Simulation summary

compound; symmetry; theory; DOS at the Fermi level [per eV per atom]
Ni3Co; P63/mmc; r2SCAN meta-GGA; 1.29